Mn2Pt5Si (Pbam) | DFT-r2SCAN | distance to the convex hull 40 meV per atom | E_coh 5.61 eV/atom | total density of states (TDOS) at E_F 0.18 per eV per atom | γ_band 3.36 mJ/(mol K²) | crystallographic density D_x 15.79 g/cc | E_form (SOC) -0.638 eV/atom
CCo2Sn2Y2 (C2/m) | DFT-r2SCAN | distance to the convex hull 40 meV per atom | E_coh 5.00 eV/atom | total density of states (TDOS) at E_F 0.53 per eV per atom | γ_band 8.75 mJ/(mol K²) | crystallographic density D_x 6.95 g/cc | E_form (SOC) -0.452 eV/atom
AgAu2CuMg2Sc2 (P-4m2) | DFT-r2SCAN | distance to the convex hull 16 meV per atom | E_coh 3.65 eV/atom | total density of states (TDOS) at E_F 0.52 per eV per atom | γ_band 9.84 mJ/(mol K²) | crystallographic density D_x 8.18 g/cc | E_form (SOC) -0.538 eV/atom
YbMgF4 (C2/c) | DFT-r2SCAN | distance to the convex hull 42 meV per atom | E_coh 5.10 eV/atom | total density of states (TDOS) at E_F 0.25 per eV per atom | γ_band 3.54 mJ/(mol K²) | crystallographic density D_x 5.96 g/cc | E_form (SOC) -3.871 eV/atom
CsO6OsPt (Imma) | DFT-r2SCAN | distance to the convex hull 29 meV per atom | E_coh 4.61 eV/atom | total density of states (TDOS) at E_F 0.38 per eV per atom | γ_band 8.01 mJ/(mol K²) | crystallographic density D_x 7.83 g/cc | E_form (SOC) -1.123 eV/atom
Mn7Zr2 (Cm) | DFT-r2SCAN | distance to the convex hull 69 meV per atom | E_coh 3.82 eV/atom | total density of states (TDOS) at E_F 0.58 per eV per atom | γ_band 12.33 mJ/(mol K²) | crystallographic density D_x 6.47 g/cc
Au8Ga2Si (C2/m) | DFT-r2SCAN | distance to the convex hull 61 meV per atom | E_coh 3.46 eV/atom | total density of states (TDOS) at E_F 0.27 per eV per atom | γ_band 7.0 mJ/(mol K²) | crystallographic density D_x 14.61 g/cc | E_form (SOC) -0.036 eV/atom
MoPdRh (I4mm) | DFT-r2SCAN | distance to the convex hull 63 meV per atom | E_coh 5.16 eV/atom | total density of states (TDOS) at E_F 0.90 per eV per atom | γ_band 6.36 mJ/(mol K²) | crystallographic density D_x 11.54 g/cc
Np5S6U (C2/m) | DFT-r2SCAN | distance to the convex hull 0.0 meV per atom | E_coh 5.77 eV/atom | total density of states (TDOS) at E_F 0.53 per eV per atom | γ_band 15.1 mJ/(mol K²) | crystallographic density D_x 9.97 g/cc | E_form (SOC) -1.942 eV/atom
SrCmN2 (R-3m) | DFT-r2SCAN | distance to the convex hull 25 meV per atom | E_coh 4.89 eV/atom | total density of states (TDOS) at E_F 0.48 per eV per atom | γ_band 1.35 ×10⁻⁴ k_B/K per atom | crystallographic density D_x 9.00 g/cc | total magnetization 6 μB per formula unit
Mo2Pt3Rh4 (C2/m) | DFT-r2SCAN | distance to the convex hull 63 meV per atom | E_coh 5.78 eV/atom | total density of states (TDOS) at E_F 1.01 per eV per atom | γ_band 21.42 mJ/(mol K²) | crystallographic density D_x 15.04 g/cc | E_form (SOC) -0.217 eV/atom
Dy2AuAl6Si4 (R-3m) | DFT-r2SCAN (remark: 4f levels left out) | distance to the convex hull 0.0 meV per atom | total density of states (TDOS) at E_F 0.21 per eV per atom | γ_band 6.5 mJ/(mol K²) | crystallographic density D_x 5.21 g/cc | E_form (SOC) -0.441 eV/atom
La5RuSn3 (P63/mcm) | DFT-r2SCAN | distance to the convex hull 67 meV per atom | E_coh 4.69 eV/atom | total density of states (TDOS) at E_F 0.74 per eV per atom | γ_band 15.57 mJ/(mol K²) | crystallographic density D_x 6.70 g/cc | E_form (SOC) -0.726 eV/atom
Cu3PdSr3 (C2/m) | DFT-r2SCAN | distance to the convex hull 51 meV per atom | E_coh 3.21 eV/atom | total density of states (TDOS) at E_F 0.41 per eV per atom | γ_band 6.79 mJ/(mol K²) | crystallographic density D_x 5.16 g/cc
Cu2Pd9Sn (P4/mmm) | DFT-r2SCAN | distance to the convex hull 31 meV per atom | E_coh 4.19 eV/atom | total density of states (TDOS) at E_F 0.86 per eV per atom | γ_band 24.2 mJ/(mol K²) | crystallographic density D_x 11.28 g/cc | E_form (SOC) -0.190 eV/atom
BaLaPd4 (F-43m) | DFT-r2SCAN | distance to the convex hull 63 meV per atom | E_coh 4.42 eV/atom | total density of states (TDOS) at E_F 0.63 per eV per atom | γ_band 8.88 mJ/(mol K²) | crystallographic density D_x 9.43 g/cc